At the DFT-r2SCAN level, Ti3MnC2As2 (P3m1, #156) shows a reflectance at 450 nm of 45 %, a reflectance at 550 nm of 47 %, a reflectance at 633 nm of 50 % and a reflectance at 650 nm of 50 %.

According to r²SCAN+U, Cs2CoPd3F12 (P-1) has a spin splitting between the valence band edges of 0.01 eV and an energy of the other spin channel's band edge above the conduction band minimum of 0.00 eV.

At the DFT-r2SCAN level, Zr7O11N2 (P1) shows a hole Fröhlich coupling constant of 5.60 and a mean energy of the longitudinal polar phonons of 74 meV.

At the DFT-HSE06 level, Cs2Mo3O10 (C2/c, #15) shows a calculated smallest direct gap of 5.01 eV and a calculated electronic band gap Eg with SOC included of 4.93 eV.

At the DFT-r2SCAN level, LiEuCu2F8 (I422, #97) shows a hole effective mass in the ab plane of 16 mₑ and a hole effective mass along the c axis of 48 mₑ.

According to r²SCAN+U, MgCo2SbO6 (R3, #146) has an electron effective mass in the ab plane of 3.8 mₑ and a me*[001] of 2.8 mₑ.

At the DFT-r2SCAN level, Ca3Mg7Ga4 (C2/m, #12) shows an average net Bader charge per Ca atom of 1.33 e, an average net Bader charge per Mg atom of 1.14 e and an average net Bader charge per Ga atom of -2.99 e.

At the DFT-r2SCAN level, alpha-nickel sulphide shows a wavenumber of the lowest-lying optical phonon at the Brillouin zone centre (negative if imaginary) of 99.71 cm^-1.

According to DFT-r2SCAN, Ti3W13 (Amm2, #38) has a V/N of 16 Å³/atom.

According to DFT-r2SCAN, Ir2Al8Ge (C2/m, #12) has a formation enthalpy of -0.5 eV per atom.

According to DFT-r2SCAN, Ba4Ga2O7 (P21/c, #14) has an rms vibrational amplitude of O in the a direction at 298 K of 0.130 angstrom, a root-mean-square displacement of oxygen atoms along b at 298 K of 0.119 angstrom and a r.m.s. amplitude of thermal vibration of O along the c-axis at T = 298 K of 0.130 angstrom.

According to DFT-r2SCAN, PuCo2Si2 (I4/mmm, #139) has a calculated band-gap energy of 0.0 eV.

According to DFT-r2SCAN, Ca2Rh5B2Bi (P4/mbm, #127) has a ħω_p of 2.79 eV, a Fermi velocity vF (rms) of 3.32 ×10⁵ m/s, a figure of merit ρ0λ of 24.1 ×10⁻¹⁶ Ω m², a min. plasma freq. of 2.61 eV, a Drude plasma energy (maximum over directions) of 3.14 eV and a best-axis ρλ of 17.8 ×10⁻¹⁶ Ω m².

At the DFT-r2SCAN level, LaSc3As4 (Cmmm, #65) shows a formation enthalpy of -1.6 eV per atom.

At the DFT-r2SCAN level, Sr3Rh4Ge4 (Immm, #71) shows an absorptive part of the interband relative permittivity at 3 eV of 8.7 and an absorptive part of the interband relative permittivity at 5 eV of 3.9.

According to DFT-r2SCAN, Ag5PO4F2 (Amm2, #38) (uniaxially strained by -1.5% along [100]) has a calculated band-gap energy of 0.4 eV.

According to DFT-r2SCAN, Sr2Sn3Ge (Pmm2, #25) has a volume-normalised absorption cross-section of a small spherical particle in water over 400–700 nm of 12 μm²/μm³ and a volume-normalised absorption cross-section of a small spherical particle in water over 700–1350 nm of 12 μm²/μm³.

According to GAM, the point defect v_Mn⁰ in YMnRuC2 (I-4m2, #119) (25-atom cell, μi = μi(pure element)) (remark: doubtful: it includes the strain energy of another functional's geometry) has a defect formation enthalpy ΔHf of 0.3 eV.

According to DFT-r2SCAN, a (0001)-oriented MgMn3Te6 surface (P-31c, #163) has a surface energy of 0.3 J/m2.

At the DFT-r2SCAN level, Ca3Tb2PuN6 (C2/m, #12) shows a Pu–N nearest-neighbor distance of 2.18 angstrom, a Tb–N nearest-neighbor distance of 2.43 angstrom and a Ca–N nearest-neighbor distance of 2.48 angstrom.

According to r²SCAN shifted to the HSE06 gap, HgCr2Se3S (Imm2, #44) has a calculated onset energy in excess of the band gap Eg of 0.26 eV, an energy at which direct absorption first reaches 10 per micrometre of 2.05 eV, a 589 nm absorption coefficient due to k-conserving transitions of 12 per μm and an ideal solar cell efficiency for a 0.5 μm thick absorber with direct absorption only of 12.8 %.

At the DFT-r2SCAN level, K2Mn2US6 (C2/m, #12) shows a calculated band-gap energy of 0.0 eV.

At the DFT-r2SCAN level, the (01-15) surface of LiNbO3-type ZnTiO3 (R3c) shows a surface energy of 1.2 J/m2.

At the DFT-r2SCAN level, PtGaO2 (R-3m, #166) shows a shear modulus of 95.2 GPa, an E-modulus of 250 GPa, a Poisson coefficient of 0.31, a ρ of 11 g/cc, a bulk modulus B of 212 GPa and a universal anisotropy of 1.4.

At the r²SCAN with HSE06 band edges level, the point defect Au_Al in wurtzite aluminium nitride (P63mc, #186) (at the allowed chemical potentials that minimize its formation energy) shows an E_f(q = +3, EF = E_VBM) of 5.30 eV, an E_f(q = +2, EF = E_VBM) of 4.70 eV, an E_f(q = +1, EF = E_VBM) of 5.02 eV, an E_f(q = 0, EF = E_VBM) of 6.46 eV, an E_f(q = -1, EF = E_VBM) of 8.68 eV and an E_f(q = -2, EF = E_VBM) of 11.67 eV.

According to DFT-r2SCAN, CuMg(SO4)2 (P21/c, #14) has a bulk elastic modulus of 66 GPa.

At the r²SCAN with HSE06 band edges level, Al on Si's site in La2Si2O7 (P1) (site 1a at 0.58 0.44 0.36, in the growth that favours it most) shows an E_f(q = +2, EF = E_VBM) of 0.47 eV, an E_f(q = 0, EF = E_VBM) of 1.50 eV and an E_f(q = -1, EF = E_VBM) of 2.82 eV.

According to DFT-r2SCAN, AgCuIrO4 (Imma, #74) has a ρ of 8.28 g/cc.

According to DFT-r2SCAN, NpAs2 (P4/nmm) has an average interband contribution to Im(ε) in the 800–2500 nm range of 29.

According to DFT-r2SCAN, Sc4TeSe (P21/m, #11) has a magnetization of 0.15 T and a spin polarization at the Fermi level of 0.0 %.

According to r²SCAN50, MgNiSn2O6 (R3, #146) ((10-10)-layered antiferromagnetic order) has a total magnetic moment per atom of 0.0 μB/atom.

According to DFT-r2SCAN, Sr2IrPdN (P4/mmm, #123) has a λ at the reflectance dip of 580 nm and a dip reflectance of 48 %.